First-principles data

DFT-PBE gives monoclinic calcium metaniobate (space group C2/m) a magnetic moment of 0.00 μB per formula unit.
PBEsol+D3(BJ) predicts that tetragonal PrSeCl (space group P4/nmm) (remark: another spin order may be lower) has a total magnetic moment per formula unit of 2.00 μB.
r2SCAN+rVV10 gives α-trisilicon tetranitride a total magnetic moment of 0.00 μB per formula unit.
DFT-PBE predicts that TiCo2Al (space group P4/mmm) (remark: another spin order may be lower) has a magnetic moment per formula unit of 1.02 μB.